a-Zn<sub>0.31</sub>Al<sub>0.3</sub>In<sub>0.26</sub>Ga<sub>0.13</sub>O<sub>1.34</sub>
functional: r2SCAN+rVV10
remark: a learned potential made the glass
κ<sub>min</sub> (Cahill-Pohl, 300 K): 1.0 W/(m·K)
high-temperature limit of the Cahill-Pohl minimum thermal conductivity: 1.2 W/(m·K)
longitudinal sound speed c<sub>L</sub>: 5.63 km/s
transverse speed of sound: 2.88 km/s

a-ZnSnInO<sub>x</sub> (Zn:Sn:In = 58:26:16)
functional: r2SCAN+rVV10
remark: a learned potential made the glass
κ<sub>min</sub> (Cahill-Pohl, 300 K): 0.93 W/(m·K)
high-temperature limit of the Cahill-Pohl minimum thermal conductivity: 1.0 W/(m·K)
longitudinal sound speed c<sub>L</sub>: 5.06 km/s
transverse speed of sound: 2.54 km/s

a-La<sub>0.61</sub>Si<sub>0.39</sub>O<sub>1.7</sub>
functional: r2SCAN+rVV10
remark: a learned potential made the glass
κ<sub>min</sub> (Cahill-Pohl, 300 K): 0.81 W/(m·K)
high-temperature limit of the Cahill-Pohl minimum thermal conductivity: 0.89 W/(m·K)
longitudinal sound speed c<sub>L</sub>: 4.75 km/s
transverse speed of sound: 2.44 km/s

a-Se<sub>0.41</sub>Ge<sub>0.23</sub>Sb<sub>0.18</sub>Si<sub>0.18</sub>
functional: r2SCAN+rVV10
remark: a learned potential made the glass; its conductivities tend to be high
κ<sub>min</sub> (Cahill-Pohl, 300 K): 0.35 W/(m·K)
high-temperature limit of the Cahill-Pohl minimum thermal conductivity: 0.36 W/(m·K)
longitudinal sound speed c<sub>L</sub>: 2.82 km/s
transverse speed of sound: 1.59 km/s

amorphous Si$_{41}$C$_{27}$H$_{32}$ (at.%, ρ = 2.045 g/cm³)
functional: r2SCAN+rVV10
remark: a learned potential made the glass; the alloy has partly unmixed
κ<sub>min</sub> (Cahill-Pohl, 300 K): 1.3 W/(m·K)
high-temperature limit of the Cahill-Pohl minimum thermal conductivity: 1.7 W/(m·K)
longitudinal sound speed c<sub>L</sub>: 7.40 km/s
transverse speed of sound: 4.51 km/s

a-La<sub>0.8</sub>Ti<sub>0.2</sub>O<sub>x</sub>
functional: r2SCAN+rVV10
remark: a learned potential made the glass
κ<sub>min</sub> (Cahill-Pohl, 300 K): 0.75 W/(m·K)
high-temperature limit of the Cahill-Pohl minimum thermal conductivity: 0.81 W/(m·K)
longitudinal sound speed c<sub>L</sub>: 4.64 km/s
transverse speed of sound: 2.30 km/s

a-Hf<sub>0.61</sub>Zr<sub>0.32</sub>Y<sub>0.07</sub>O<sub>1.96</sub>
functional: r2SCAN+rVV10
remark: a learned potential made the glass
κ<sub>min</sub> (Cahill-Pohl, 300 K): 0.98 W/(m·K)
high-temperature limit of the Cahill-Pohl minimum thermal conductivity: 1.1 W/(m·K)
longitudinal sound speed c<sub>L</sub>: 5.29 km/s
transverse speed of sound: 2.67 km/s

amorphous Sb19Ge18Te63
functional: r2SCAN+rVV10
remark: a learned potential made the glass; its conductivities tend to be high
κ<sub>min</sub> (Cahill-Pohl, 300 K): 0.25 W/(m·K)
high-temperature limit of the Cahill-Pohl minimum thermal conductivity: 0.25 W/(m·K)
longitudinal sound speed c<sub>L</sub>: 2.31 km/s
transverse speed of sound: 1.22 km/s